Calculated properties

## CaInVF6 (space group P312), -1.5% uniaxial strain along [0001]
HSE06 results
lattice constant a: 5.742 Å
density: 3.233 g/cm³
mean distance to the nearest neighbour: 2.080 Å
shortest distance from Ca to its first shell of neighbours: 2.270 Å
longest distance from Ca to its first shell of neighbours: 2.270 Å
mean transverse strain: 0.270 %

## Sn3HfO8 (space group P422)
HSE06 results
onset of strong absorption (10 per μm): 4.876 eV
reflectance at 589 nm: 11.66 %
refractive index at 589 nm: 2.037
extinction coefficient at 589 nm: 0.000
refractive index at 193 nm: 2.373
extinction coefficient at 193 nm: 0.443

## MgHfPt6 (space group P4/mmm), (112) surface, ending in MgHfPt6 over MgHfPt6
r2SCAN results
outer atoms move out from slab middle (Mg): 0.11 Å
outer atoms move out from slab middle (Hf): -0.06 Å

## Pm-3m Cu3Au(100) on Fm-3m ZrN(100)
r2SCAN+rVV10 results
work of separation: 2.44 J/m²
shortest distance across: 2.08 Å
contact potential: 2.49 eV

## SrBa3Sb2O9 (space group P-1), V_Sr center, site 1b at 0 0 0.5
HSE06 results
transition level above valence band (+4/+3): 0.81 eV
transition level below conduction band (+4/+3): 4.31 eV

## LaMgSi2 (space group I41/amd)
r2SCAN results
mean phonon frequency (La): 110 cm-1
mean phonon frequency (Mg): 219 cm-1
mean phonon frequency (Si): 260 cm-1

## monoclinic HfO2 (space group P2_1/c), nearest-neighbor In_Hf–Mg_Hf pair
HSE06 results
remark: the host may rearrange around In_Hf–Mg_Hf(+1); the host may rearrange around Mg_Hf(+1)
binding energy (positive if they attract) (In_Hf(0) + Mg_Hf(+1) → In_Hf–Mg_Hf(+1)): 0.78 eV

## Sn2RuNiTa2 (space group I-42d)
r2SCAN results
electron Frohlich coupling: 0.239
electron polaron binding: 7.9 meV
electron polaron mass: 0.71 m_e
hole Frohlich coupling: 0.214
hole polaron binding: 7.1 meV
hole polaron mass: 0.58 m_e

## AlMnCoO4 (space group P4_122)
r2SCAN+U results
highest phonon frequency: 733 cm-1
highest longitudinal phonon frequency at gamma: 716 cm-1
mean phonon frequency: 402 cm-1
Debye temperature of the mean phonon frequency: 772 K
widest phonon gap: 0 cm-1
zero point energy: 74.8 meV/atom

## LuLiC (space group F-43m), on the lattice of LiScC
HSE06 results
theoretical smallest direct gap: 1.411 eV

## Bi6MgO8(SO4)2 (space group C2), Bi vacancy, site 4c at 0.16 0.58 0.99
r2SCAN with HSE06 band edges results
transition level above valence band (+2/+1): 0.95 eV
transition level below conduction band (+2/+1): 3.35 eV
transition level above valence band (+1/0): 1.04 eV
transition level below conduction band (+1/0): 3.26 eV
transition level above valence band (-2/-3): 1.70 eV
transition level below conduction band (-2/-3): 2.60 eV

## AgRu2Y4 (space group R-3m)
r2SCAN results
states at the Fermi level per eV per atom of its element (Y 4d): 0.56
states at the Fermi level per eV per atom of its element (Ru 4d): 0.26
states at the Fermi level per eV per atom of its element (Ag 4d): 0.020